{"formula": "MgGeSe3", "sg": "R-3", "xc": "rMS-RPBEl", "conventional cell volume (hexagonal axes) [Å³]": 692.2, "number of formula units Z": 6}